We ran HSEsol+SOC on Ga2SnS (space group I-42d) and found that its unit cell volume is 388.6 Å³ and its number of atoms in the cell is 16.
When trigonal CoPd$_3$Se$_2$Te$_2$ (space group P3m1, No. 156) is calculated with DFT-r2SCAN, the unit cell volume is 152.9 Å³ and the number of atoms in the cell is 8.
We ran DFT-PBE on monoclinic caesium hydrogen sulphate and found that its unit cell volume (28 atoms) is 491.9 Å³.
We ran PET-OMat-S (machine-learned potential) on orthorhombic SnBaSTe (space group Pmm2, No. 25) and found that its unit cell volume (Z = 2) is 285.7 Å³.
When hexagonal RbScS$_2$ (rubidium scandium sulfide) (space group P6$_3$/mmc, No. 194) is calculated with MACE-MPA-0 (machine-learned potential), the unit cell volume is 197.2 Å³ and the number of formula units Z is 2.
When hexagonal Ra$_3$CoC$_3$N$_3$ (space group P6$_3$/m, No. 176) is calculated with DFT-r2SCAN, the unit cell volume (20 atoms) is 443.0 Å³.
We ran DFT-r2SCAN on orthorhombic Sr$_6$SiGeO$_2$ (space group Imm2, No. 44) and found that its unit cell volume is 513.0 Å³, its number of formula units Z is 2 and its volume per atom is 25.65 Å³.
When rhombohedral Tl$_3$InO$_6$ (thallium indium oxide) (space group R-3, No. 148) is calculated with r2SCAN+rVV10, the unit cell volume (hexagonal axes) is 859.8 Å³ and the number of atoms in the cell is 60.